La₂FeC (Immm) by DFT (r2SCAN) → cell volume V 207.1 Å³, number of formula units Z 2